compound & theory & result \\
\hline
Cmc21 Si2N2O(100) on Pbcm PbO(100) & r2SCAN+rVV10 with HSE06 band edges & valence band offset (film relative to the substrate) -2.01 eV; conduction band offset (film relative to the substrate) 1.74 eV \\
F-43m ZnS(110) on F-43m CdTe(110) & r2SCAN+rVV10 with HSE06 band edges & valence band offset (film relative to the substrate) -0.995 eV; conduction band offset (film relative to the substrate) 1.12 eV \\
Pbca PdSe2(001) on I-42d MgGeP2(001) & r2SCAN+rVV10 with HSE06 band edges & valence band offset (film relative to the substrate) 0.823 eV \\
Ag$_{2}$BaS$_{2}$(0001) covered by NiCl$_{2}$(0001) & r2SCAN+rVV10 with HSE06 band edges & valence band offset (film relative to the substrate) -2.51 eV; conduction band offset (film relative to the substrate) -0.27 eV \\
rhombohedral BaTiO$_{3}$(11-20) covered by Sc$_{2}$Te$_{3}$(001) & r2SCAN+rVV10 with HSE06 band edges & valence band offset (film relative to the substrate) 3.11 eV; conduction band offset (film relative to the substrate) -0.223 eV \\
cubic CdSe(110) covered by InNbO$_{4}$(110) & r2SCAN+rVV10 with HSE06 band edges & valence band offset (film relative to the substrate) -2.14 eV; conduction band offset (film relative to the substrate) 1.34 eV \\
Mg$_{2}$Ge(111) covered by ZnGeN$_{2}$(010) & r2SCAN+rVV10 with HSE06 band edges & valence band offset (film relative to the substrate) -2.12 eV; conduction band offset (film relative to the substrate) 0.72 eV \\
AcOBr(001) covered by ZnSe$_{2}$(100) & r2SCAN+rVV10 with HSE06 band edges & valence band offset (film relative to the substrate) 2.07 eV; conduction band offset (film relative to the substrate) -1.46 eV \\
Ama2 Sr2GeSe4(010) on P-4m2 AlInAs2(100) [zincblende (110)] & r2SCAN+rVV10 with HSE06 band edges & valence band offset (film relative to the substrate) -1.08 eV; conduction band offset (film relative to the substrate) 0.158 eV \\
LaYO$_{3}$(110) covered by Ba$_{3}$V$_{2}$O$_{8}$(0001) & r2SCAN+rVV10 with HSE06 band edges & valence band offset (film relative to the substrate) -1.61 eV; conduction band offset (film relative to the substrate) -2.62 eV \\
I-42d AgGaS2(101) on Pc Ag2ZnSiS4(010) & r2SCAN+rVV10 with HSE06 band edges & valence band offset (film relative to the substrate) 0.374 eV; conduction band offset (film relative to the substrate) -0.335 eV \\
CaZrO$_{3}$(010) covered by CdSnP$_{2}$(100) & r2SCAN+rVV10 with HSE06 band edges & valence band offset (film relative to the substrate) 2.79 eV; conduction band offset (film relative to the substrate) -1.65 eV \\
F-43m YPtSb(110) on P-3m1 HfS2(0001) & r2SCAN+rVV10 with HSE06 band edges & valence band offset (film relative to the substrate) 1.79 eV; conduction band offset (film relative to the substrate) 0.587 eV \\
Y$_{2}$O$_{3}$(110) covered by SiGe(110) & r2SCAN+rVV10 with HSE06 band edges & valence band offset (film relative to the substrate) 3.66 eV; conduction band offset (film relative to the substrate) -1.02 eV \\
CaGeN$_{2}$(100) covered by tetragonal ZrO$_{2}$(100) & r2SCAN+rVV10 with HSE06 band edges & valence band offset (film relative to the substrate) -1.89 eV; conduction band offset (film relative to the substrate) -0.208 eV \\
Cu$_{2}$SiS$_{3}$(010) covered by BaZrO$_{3}$(110) & r2SCAN+rVV10 with HSE06 band edges & valence band offset (film relative to the substrate) -2.91 eV; conduction band offset (film relative to the substrate) -0.739 eV \\